Calculated properties

Sc2SiSb (Cmcm)
functional: r2SCAN
ρλ product along the least favorable axis: 81.3 ×10⁻¹⁶ Ω m²

C₁₂H₁₀ClNO₂Ru (P-1)
functional: r²SCAN+rVV10
m_h at 3° to [100]: 12 m_e
effective mass of holes in a direction inclined at 12° to [1−1−1]: 40 m_e

Bi₂SO₆ (C2/c)
functional: r2SCAN
lowest ω_opt(Γ) (< 0 if imaginary): 63.95 cm^-1
ε_∞ (isotropic average): 4.841
n_∞ (orientational average): 2.200

PtSeS/MoSe₂ vdW heterojunction
functional: r²SCAN+rVV10
interlayer binding energy per unit area: 16.3 meV/Å^2
interface spacing: 3.39 angstrom
interface dipole: 0.160 eV